HISS run on Zr3Sn2Se8(1 1 0) slab [C2/m], 13.3 Å film (remark: doubtful: it includes the strain energy of another functional's geometry) finished: surface energy γ = 0.37 J m⁻²
r²SCAN run on SrO2(1 0 -1) slab [C2/c], top layer O, then Sr finished: surface energy γ = 0.49 J m⁻²
r2SCAN+rVV10 run on Sn2Na2Rb2Sb2BrCl(11-26) slab [R3m] (remark: may be polar) finished: surface energy γ = 0.48 J m⁻²
r2SCAN+D4 run on dimorphite (As4S3), (0 2 1) slab finished: surface energy γ = 0.15 J m⁻²
r²SCAN run on Re2WHfN6(1 0 2) slab [C2221] finished: surface energy γ = 2.51 J m⁻²
r²SCAN run on CoNd2BaS5(1 0 2) slab [I4/mcm], top layer Nd, then S finished: surface energy γ = 0.69 J m⁻²
r²SCAN run on CsK2ScP2O8(0001) slab [P-3m1] finished: surface energy γ = 0.35 J m⁻²
r²SCAN run on YLiPo2(11-20) slab [R-3m], 13.1 Å film finished: surface energy γ = 0.54 J m⁻²